DFT results

We ran PBEsol+DMFT on LuRu2P2 (space group I4/mmm, no. 139) and found that its electronic heat capacity coefficient γ is 4.355 mJ/(mol K²). When rock-salt CrC (ε_biax = +1.6% in the (110) plane) is calculated with PBEsol+DMFT, the electronic heat capacity coefficient γ is 11.152 mJ/(mol K²). When TiTa2W4 (space group C2/m) is calculated with PBEsol+DMFT, the electronic heat capacity coefficient γ is 13.489 mJ/(mol K²). We ran PBEsol+DMFT on Sc3NiGa3Ge2 (space group P-62m) and found that its electronic heat capacity coefficient γ is 10.422 mJ/(mol K²). We ran PBEsol+DMFT on WRu5 (space group P-62m, no. 189) and found that its electronic heat capacity coefficient γ is 10.902 mJ/(mol K²). When the (10-10) surface of NbCrP (space group P-62m) (11.0 Å film) is calculated with PBEsol+DMFT, the electronic heat capacity coefficient γ is 9.918 mJ/(mol K²). We ran PBEsol+DMFT on Hf4CoAg (space group P4/mmm, no. 123) and found that its electronic heat capacity coefficient γ is 15.984 mJ/(mol K²). When L21 TaCo2Al (-1.5% [110] uniaxial strain) is calculated with PBEsol+DMFT, the electronic heat capacity coefficient γ is 20.028 mJ/(mol K²). We ran PBEsol+DMFT on Co2N (space group Pnnm) (+1.8% shear strain between [001] and [100]) and found that its electronic heat capacity coefficient γ is 14.085 mJ/(mol K²). When ScCo2Ga2 (space group I4/mmm) is calculated with PBEsol+DMFT, the electronic heat capacity coefficient γ is 8.310 mJ/(mol K²). We ran PBEsol+DMFT on CuRu4 (space group C2/m) and found that its electronic heat capacity coefficient γ is 14.885 mJ/(mol K²). When the (001) VCuAl surface (space group P4/nmm, no. 129) (film thickness 8.4 Å) is calculated with PBEsol+DMFT, the electronic heat capacity coefficient γ is 5.211 mJ/(mol K²). When PdNi2InSb (space group P3m1, no. 156) (ε_biax = +2% in the (0001) plane) is calculated with PBEsol+DMFT, the electronic heat capacity coefficient γ is 8.390 mJ/(mol K²). We ran PBEsol+DMFT on NiCu (space group R-3m, no. 166) and found that its electronic heat capacity coefficient γ is 13.498 mJ/(mol K²). When TaMnIrNi (space group Pmmm) is calculated with PBEsol+DMFT, the electronic heat capacity coefficient γ is 35.040 mJ/(mol K²). We ran PBEsol+DMFT on RhCoP (space group P4/nmm) and found that its electronic heat capacity coefficient γ is 6.462 mJ/(mol K²). When NbSn3S8 (space group P-3m1, no. 164) (under 2 GPa) is calculated with PBEsol+DMFT, the electronic heat capacity coefficient γ is 17.65 mJ/(mol K²). When the (11-20) W2MoCrN4 surface (space group P-6m2, no. 187) (film thickness 4.2 Å) is calculated with PBEsol+DMFT, the electronic heat capacity coefficient γ is 10.440 mJ/(mol K²). When MgZrPdIn (space group F-43m, no. 216) is calculated with PBEsol+DMFT, the electronic heat capacity coefficient γ is 3.932 mJ/(mol K²). We ran PBEsol+DMFT on AuVS2 (space group R-3m, no. 166) (under 20 GPa) and found that its electronic heat capacity coefficient γ is 4.472 mJ/(mol K²). We ran PBEsol+DMFT on the (110) IrCo2Ga surface (space group F-43m, no. 216) (film thickness 4.1 Å) and found that its electronic heat capacity coefficient γ is 83.64 mJ/(mol K²). We ran PBEsol+DMFT on HfRhCoGa (space group F-43m, no. 216) (+1.2% [110]/[001] shear strain) and found that its electronic heat capacity coefficient γ is 21.056 mJ/(mol K²). When Co4ZrTaSi4 (space group Cmmm, no. 65) (ε_biax = -1.6% in the (001) plane) is calculated with PBEsol+DMFT, the electronic heat capacity coefficient γ is 12.80 mJ/(mol K²). We ran PBEsol+DMFT on TiTa6W (space group Pm-3) and found that its electronic heat capacity coefficient γ is 11.248 mJ/(mol K²). When Ti4GeC2P (space group P-6m2, no. 187) is calculated with PBEsol+DMFT, the electronic heat capacity coefficient γ is 7.248 mJ/(mol K²). We ran PBEsol+DMFT on the (10-10) LaScNi2Sn2 surface (space group P-3m1, no. 164) (film thickness 3.8 Å) and found that its electronic heat capacity coefficient γ is 23.058 mJ/(mol K²). We ran PBEsol+DMFT on MgNbFe2 (space group Fm-3m) and found that its electronic heat capacity coefficient γ is 20.964 mJ/(mol K²). We ran PBEsol+DMFT on CuCo2Sn (space group P4/mmm, no. 123) and found that its electronic heat capacity coefficient γ is 32.252 mJ/(mol K²). We ran PBEsol+DMFT on the (101) Ti3Fe2Al surface (space group P4/mmm, no. 123) (film thickness 5.6 Å) and found that its electronic heat capacity coefficient γ is 21.318 mJ/(mol K²). We ran PBEsol+DMFT on the (110) VWSn surface (space group I4/mmm, no. 139) (film thickness 4.5 Å) and found that its electronic heat capacity coefficient γ is 19.245 mJ/(mol K²). When Nb2Al (space group I4/mmm, no. 139) is calculated with PBEsol+DMFT, the electronic heat capacity coefficient γ is 9.807 mJ/(mol K²). When Ca2HfNbSb4 (space group P2/m, no. 10) is calculated with PBEsol+DMFT, the electronic heat capacity coefficient γ is 14.216 mJ/(mol K²).